Simulation summary

| Crystal | Symmetry | Method | Result |
|---|---|---|---|
| tetragonal Ni3P | I-4, tetragonal | optB86b-vdW | magnetization M 0.0 Bohr magnetons per atom |
| tetragonal V5Mo4Ru | P4/mmm, tetragonal | r2SCAN meta-GGA | width of the hyperbolic frequency range 0.00 eV; ⟨ε2^inter⟩ (800–2500 nm) 48 |